DFT results

We ran r2SCAN meta-GGA on tetragonal lanthanum rhodium platinum boride LaRh2PtB [P4/mmm, #123] and found that its plasma frequency ωp is 2.55 eV, its r.m.s. Fermi speed is 5.78 ×10⁵ m/s, its product of resistivity and mean free path is 49.8 ×10⁻¹⁶ Ω m², its lowest free-carrier plasma energy is 2.14 eV, its maximum plasma energy ħω_p is 2.73 eV and its ρλ along the most favorable axis is 43.5 ×10⁻¹⁶ Ω m².
We ran HISS on a Lu_Sc center (8-fold site) in rhombohedral Sc-Pt-Zn-Ga compound Sc4PtZn2Ga [R-3m, #166] (1 in every 16 substituted) and found that its average DOS within approximately ±0.4 eV of the Fermi level is 0.353 states/eV per atom.
When Tl2PbBr4 [Pbam] is calculated with r2SCAN+SOC, the SOC-induced valence-band spin splitting is 0.00 meV, the valence-band spin-splitting coefficient α is 0.00 eV Å, the spin splitting of the conduction band is 0.00 meV and the coefficient α of the linear-in-k spin splitting in the conduction band is 0.00 eV Å.
We ran r2SCAN+rVV10 on rhombohedral Y2GeTe [R-3m, #166] and found that its Y 4d PDOS at EF (states/eV/Y atom) is 0.12, its Ge 4s PDOS at EF (states/eV/Ge atom) is 0.00, its Ge 4p PDOS at EF (states/eV/Ge atom) is 0.11, its Te 5s PDOS at EF (states/eV/Te atom) is 0.00 and its Te 5p PDOS at EF (states/eV/Te atom) is 0.051.